{"compound": "C22H28N4O6", "space_group": "P-1", "method": "r2SCAN+rVV10", "electron occupation of the 2p subshell per carbon atom": 2.7, "carbon 2p band centre (filled states only, valence band top at zero) [eV]": -4.59, "electron occupation of the 1s subshell per hydrogen atom": 0.7, "hydrogen 1s band centre (filled states only, valence band top at zero) [eV]": -5.07, "electron occupation of the 2p subshell per oxygen atom": 4.7, "oxygen 2p band centre (filled states only, valence band top at zero) [eV]": -2.90}
{"compound": "InGaSn5", "space_group": "P4/mmm", "method": "r²SCAN", "DOS at E_F [per eV per atom]": 0.49}
{"compound": "ScF3", "space_group": "P6/mmm", "method": "r²SCAN", "constant-volume specific heat (Cv, 298 K) [J g⁻¹ K⁻¹]": 0.818}
{"compound": "Li2Ni3F8", "space_group": "P4_332", "method": "r2SCAN+U", "B_0 [GPa]": 55}
{"compound": "Li6BrCl5", "space_group": "C2/m", "method": "r²SCAN", "ΔH_f [eV per atom]": -2.01}
{"compound": "CeMgNi4", "space_group": "F-43m", "system": "point defect V_Ni⁰, Ni-rich limit", "method": "r²SCAN", "formation enthalpy [eV]": 1.81}
{"compound": "La2NiRh", "space_group": "P2_1/m", "method": "r²SCAN", "mean net atomic charge of La from Bader analysis [e]": 1.22, "mean net atomic charge of Ni from Bader analysis [e]": -1.01, "mean net atomic charge of Rh from Bader analysis [e]": -1.44}
{"compound": "B2 CoGa", "method": "r²SCAN", "density [g/cm³]": 9.17, "energy above the convex hull of competing phases [meV/atom]": -10, "cohesive energy E_c [eV per atom]": 3.97, "DOS at E_F [per eV per atom]": 0.31}